1. MnVO4 [Cmcm]: LDA (remark: other calculations of this phase find no net moment) total spin moment 2.0 μB per formula unit
2. MoW2MgN6 [R3m, No. 160]: r2SCAN total spin moment per formula unit 0.00 μB